First-principles data

double perovskite Mn2FeReO6 / r2SCAN+U / Vzz at the Mn nucleus: -4.33 ×10²¹ V/m² / electric field gradient asymmetry η at the manganese nucleus: 0.00 / Mn quadrupolar coupling constant CQ (absolute value): 34.6 MHz / Mn NQR frequency ν_NQR (highest line): 10.4 MHz / Vzz at the Fe nucleus: 13.2 ×10²¹ V/m² / electric field gradient asymmetry η at the iron nucleus: 0.46
zircon-type praseodymium chromate(V) / r2SCAN+U / ΔEf: -2.73 eV atom⁻¹
Ra2UO2(PO4)2 (C2/m) / r2SCAN shifted to the HSE06 gap / static index of refraction (electronic only): 1.71 / ε_inf: 2.94 / real part of the complex refractive index at 589 nm: 1.74 / long-wavelength birefringence: 0.072 / Δn(589 nm): 0.067 / Abbe's number: 45
PaNI (R-3m) / r2SCAN+rVV10 shifted to the HSE06 gap / calculated absorption threshold measured from the band-gap energy: 0.00 eV / direct optical absorption onset E_onset at 10 μm⁻¹: 0.78 eV / 589 nm absorption coefficient due to k-conserving transitions: 11 per μm / ideal solar cell efficiency for a 0.5 μm thick absorber with direct absorption only: 24.2 %
RbBiGeS4 (P2_1/c) / r2SCAN+rVV10 / hole mass along the b-axis: 1.2 m0 / effective hole mass along a direction tilted 12° from the normal to the b–c plane: 3.5 m0 / hole effective mass at 12° from the c axis: 7.3 m0
ZrVO4 (P2/c), calculated at 300 K / r2SCAN+U / lattice contribution to the thermal conductivity along a within one grain of size 100 nm: 6.4 W/(m K) / b-axis lattice thermal conductivity of a single 100 nm grain: 4.7 W/(m K) / lattice thermal conductivity κL of an individual 100 nm crystallite along the c axis: 7.4 W/(m K)
amorphous gallium tin zinc zirconium oxide (Sn/(Ga+Sn+Zn+Zr) = 0.23, Zn/(Ga+Sn+Zn+Zr) = 0.18, Zr/(Ga+Sn+Zn+Zr) = 0.09) / r2SCAN+rVV10 (remark: a learned potential made the glass) / harmonic cV at 100 K: 0.190 kJ/(kg K) / harmonic cV at 150 K: 0.284 kJ/(kg K) / harmonic cV at 200 K: 0.356 kJ/(kg K) / harmonic cV at 250 K: 0.411 kJ/(kg K) / harmonic cV at 300 K: 0.451 kJ/(kg K) / harmonic cV at 400 K: 0.503 kJ/(kg K)
Pd6Ge2As (P-62m) / r2SCAN / Vzz at the Ge nucleus: 8.30 ×10²¹ V/m² / electric field gradient asymmetry η at the germanium nucleus: 0.00 / Ge quadrupolar coupling constant CQ (absolute value): 39.4 MHz / Ge NQR frequency ν_NQR (highest line): 6.56 MHz / Vzz at the As nucleus: -1.25 ×10²¹ V/m² / electric field gradient asymmetry η at the arsenic nucleus: 0.00
ordered Zr1.5Ti0.5MoN3 (C2/m) / PBEsol / bulk modulus K: 273 GPa
ZrRhCu2 (I4/mmm) / r2SCAN / energy below which phonons contribute half of the electrical resistivity at 77 K: 13 meV
L10 CoPt (P4/mmm), uniaxially strained by -0.5% along [001] / PBEsol+DMFT / max. long-lived d moment (PM state): 1.222 μ_B / maximum short-time (τ = 0) d-shell moment: 1.780 μ_B / quasiparticle mass renormalization: 2.747
Y4IrAg3 (R-3m) / r2SCAN / bulk resistivity times mean free path along the axis where the product is largest: 14.6 ×10⁻¹⁶ Ω m²
Ho4N2S3 (C2/m) / r2SCAN / cell volume per atom: 20.8 Å³ per atom
HfTi2Mo2N5 (R-3m) / BEEF-vdW / cell volume per atom: 10.3 Å³ per atom
BaLaAuTe2Se (Cmcm), holes in the valence band / r2SCAN with spin–orbit coupling (remark: The undoped crystal's own electrons and holes change the coefficient by 10 μV/K or more up to 10¹⁸ per cm³ at 900 K, and the second set's often at heavier doping and lower temperature too. Those values hang on the gap, and on giving electrons and holes the same relaxation time. r2SCAN usually makes a gap too narrow. HSE06 gives these bands a gap of 1.31 eV) / thermoelectric power at 300 K and a carrier density of 1e+18 cm⁻³: 400 uV/K / thermoelectric power at 300 K and a carrier density of 1e+19 cm⁻³: 215 uV/K / thermoelectric power at 300 K and a carrier density of 1e+20 cm⁻³: 92 uV/K / thermoelectric power at 300 K and a carrier density of 1e+21 cm⁻³: 33 uV/K
NaTlSr2Cl6 (R3) / r2SCAN+rVV10 shifted to the HSE06 gap / static index of refraction (electronic only): 1.70 / ε_inf: 2.88 / real part of the complex refractive index at 589 nm: 1.73 / long-wavelength birefringence: 0.018 / Δn(589 nm): 0.019 / Abbe's number: 34
barium disilicide (P6/mmm) / PBEsol / D(E) averaged from about 0.2 eV below to about 0.2 eV above EF: 0.582 states/eV per atom / mean carrier speed at the Fermi energy: 5.675 10⁵ m/s / G_VRH: 30.86 GPa / VRH Young's modulus: 78.39 GPa / total energy with respect to the P-3m1 structure: 20.29 meV per atom / Poisson's ratio (Hill): 0.270
PbMg2GeN4 (Pmn21) / Kwant, on bands from HSE06 with spin-orbit coupling / J_peak (forward tunnelling): 1.7 log₁₀ of A/cm² / zero-bias tunneling resistance: -3.4 log₁₀ of Ω cm² / reverse tunneling current at VR = 0.3 V: 3.9 log₁₀ of A/cm²
SrNiAl3 (Pnma) / r2SCAN / cell volume per atom: 19.0 Å³ per atom
MgScVS4 (Imma) / r2SCAN / shear modulus: 28.6 GPa / Young's modulus (Y): 76.6 GPa / Poisson's coefficient ν: 0.34 / theoretical density: 2.88 g/cm³ / bulk modulus (K): 78.8 GPa / universal elastic anisotropy index: 0.83
ZrIrSb (F-43m), calculated at 300 K / r2SCAN / phonon frequency at which cumulative κ_lat reaches 50% of the total: 79 cm⁻¹ / phonon frequency at which cumulative κ_lat reaches 90% of the total: 152 cm⁻¹
Y2SiSe (R-3m) / r2SCAN / D(E) averaged from about 0.2 eV below to about 0.2 eV above EF: 0.172 states/eV per atom / mean carrier speed at the Fermi energy: 5.026 10⁵ m/s / ħω_p (directional average): 2.147 eV / in-plane Drude plasma frequency: 2.254 eV / unscreened plasma frequency along c: 1.913 eV / (ρλ)_avg over directions: 60.39 10⁻¹⁶ Ω m²
ScVFe2 (P4/mmm) / r2SCAN with spin–orbit coupling / mL(V) with spins along the c direction: -0.023 μ_B / mL(V) with spins along the a direction: -0.027 μ_B
C4H16CaCl2N8O4 (P2_1/c) / r2SCAN+rVV10 shifted to the HSE06 gap / refractive index along c* at a wavelength of 589 nm: 1.58 / refractive index along the a axis at 589 nm: 1.63 / real part of the refractive index for E ∥ b at 589 nm: 1.66